Calculated properties

Calculations on orthorhombic BaIn$_{2}$Ga$_{4}$ in Immm with r2SCAN yield a bulk elastic modulus of 48 GPa.
Calculations on tetragonal La$_{5}$Sb$_{4}$P in I4/mmm with r2SCAN+rVV10 yield a bulk elastic modulus of 60 GPa.
With r2SCAN+rVV10, we obtain for monoclinic CdSnSbAs in Cc a bulk elastic modulus of 51 GPa.
With r2SCAN, we obtain for Zr4Rh3Ge in Pm a bulk elastic modulus of 153 GPa.